trigonal NbTlNaCl6 [P-31c]
functional: r2SCAN+rVV10
atomic volume: 29.0 Å³ per atom

tetragonal CuAgCd [I4mm]
functional: HSE06
atomic volume: 16.7 Å³ per atom

tetragonal UBiSrO2 [I4mm]
functional: r2SCAN
atomic volume: 22.0 Å³ per atom

monoclinic C14H14N4O4Zn [Cc]
functional: r2SCAN+rVV10
atomic volume: 10.1 Å³ per atom